First-principles data

r2SCAN with HSE06 band edges gives C on the Si site in α-Si3N4 (site 6c at 0.08 0.51 0) an E(0/1−) - E_VBM of 4.39 eV, an E_CBM - E(0/1−) of 1.75 eV, an E(1−/2−) - E_VBM of 4.92 eV and an E_CBM - E(1−/2−) of 1.22 eV.